According to PBE, MgAg₂Cd in #225 has a unit cell volume of 302.9 Å³ and a number of formula units Z of 4.